DFT results

1. La6Cu6O17 [P312, No. 149]: r2SCAN (remark: metallic, and in good metals electrons carry most of the heat) bulk over shear modulus 2.55, longitudinal sound speed 5.68 km/s, transverse sound speed 2.88 km/s, mean sound speed 3.23 km/s, Debye temperature 400 K, minimum lattice thermal conductivity 1.1 W/(m K)